DFT results

| crystal | space group | method | VB1–VB2 splitting [eV] |
|---|---|---|---|
| ordered Rb₀.₅K₀.₅BaBr₃ | R3 | r2SCAN+rVV10 | 0.01 |
| C11H10AuCl4N | P-1 | r2SCAN+rVV10 | 0.33 |
| C₅H₅Cl₂N₃ | Iba2 | r2SCAN+rVV10 | 0.02 |
| YInSe₃ | P2₁/m | r2SCAN+rVV10 | 0.19 |
| C₂₀H₂₂O₄ | C2 | r2SCAN+rVV10 | 0.15 |
| ordered K₀.₅Li₀.₅SrCl₃ | R3 | r2SCAN+rVV10 | 0.00 |